DFT results

## rhombohedral NiCr<sub>3</sub>(SO<sub>4</sub>)<sub>6</sub> (space group R3), at 300 K
r2SCAN+U results
cubic forces at classical thermal displacements percent of harmonic: 14

## IrPS (space group P213), at 600 K
r²SCAN results
cubic forces at classical thermal displacements percent of harmonic: 13
four phonon percent of heat carrying phonons scattering: 4
tunnelling percent of conductivity: 0.00